Computed values

## monoclinic hafnia, vacancy–niobium defect pair (VHf–NbHf)
HSE results
remark: the host may rearrange around Nb_Hf–v_Hf(+1); Nb_Hf–v_Hf can rearrange into a lower defect; v_Hf(+1) can rearrange into a lower defect; the host may rearrange around v_Hf(+1); a lower state of v_Hf(+1) may be missing
binding energy of the complex (energy released on pairing) for Fermi level at the host's own trapped hole's level: -0.29 eV